{"compound": "RbHgCl3", "space_group": "P4/mmm, tetragonal", "method": "HSE06 hybrid DFT", "calculated direct gap Eg^dir [eV]": 3.89}
{"compound": "Li2Cu3GaSi2", "space_group": "Amm2, orthorhombic", "method": "r2SCAN meta-GGA", "magnetic moment [μ_B/atom]": 0.00}
{"compound": "VNiSi", "space_group": "Pnma, orthorhombic", "method": "r2SCAN meta-GGA", "volumetric mass density [g/cc]": 6.26, "E_compound − E_competing phases [meV atom⁻¹]": -51, "E_coh [eV atom⁻¹]": 5.28, "DOS at the Fermi level [per eV per atom]": 0.24}
{"compound": "CsSnSb", "space_group": "P63mc, hexagonal", "method": "r2SCAN meta-GGA", "formation energy per atom [eV atom⁻¹]": -0.44}
{"compound": "Mg3Ti2B10", "space_group": "P6/mmm", "method": "r2SCAN meta-GGA", "magnetic moment [μ_B/atom]": 0.00}
{"compound": "Li7GaSi2", "space_group": "Amm2", "method": "the RPA on formation and cohesion (on PBEsol's orbitals)", "formation energy E_f at the RPA level [eV atom⁻¹]": -0.27, "atomisation energy per atom within the random phase approximation (RPA) [eV atom⁻¹]": 2.43}
{"compound": "K2Ni3Te4", "space_group": "Fmmm, orthorhombic", "method": "HSE06 hybrid DFT", "calculated band gap [eV]": 0.92}
{"compound": "RbAsTe2", "space_group": "R-3m, rhombohedral", "method": "HSE06 hybrid DFT", "calculated direct gap Eg^dir [eV]": 1.51}
{"compound": "CsCu2NbSe4", "space_group": "Ama2, orthorhombic", "method": "GGA-PBE", "volume per atom [Å^3/atom]": 29.4}
{"compound": "cotunnite-type tin dichloride", "method": "r2SCAN+rVV10", "volumetric mass density [g/cc]": 3.90, "E_compound − E_competing phases [meV atom⁻¹]": 6, "E_coh [eV atom⁻¹]": 3.24, "expt.": "density = 3.95 g/cm³ (given as specific gravity), cohesive energy = 870.6 kJ/mol, or 3.008 eV per atom (standard enthalpy of atomisation at 298 K)"}
{"compound": "HfTaNb4", "space_group": "P4/mmm, tetragonal", "system": "non-spin-polarized", "method": "r2SCAN meta-GGA", "formation energy per atom [eV atom⁻¹]": 0.03}
{"compound": "cubic diamond (carbon)", "method": "GGA-PBE", "Poisson's ratio from the Hill-averaged bulk and shear moduli": 0.071, "Vickers hardness (empirical model) [GPa]": 78.56, "longitudinal acoustic velocity (polycrystalline average) [km s⁻¹]": 17.93, "speed of sound (shear waves, polycrystal) [km s⁻¹]": 12.18, "elastic Debye temperature θD [K]": 2216, "expt.": "Poisson's ratio = 0.069 (diamond, CVD diamond), Knoop hardness = 68.65 GPa (diamond, natural), longitudinal speed of sound = 18000 m/s (diamond), transverse speed of sound = 12300 m/s (diamond), Debye temperature = 1860 K (diamond, 3-layer polytype, calorimetric, fitted where Cm = half of 3R)"}